Simulation summary

formula & symmetry & functional & average net Bader charge per Ti atom [e] & average net Bader charge per Ru atom [e] & average net Bader charge per Si atom [e] \\
\hline
Ti2Ru3Si & Cmmm, #65 & DFT (r2SCAN) & 1.47 & -1.10 & 0.36 \\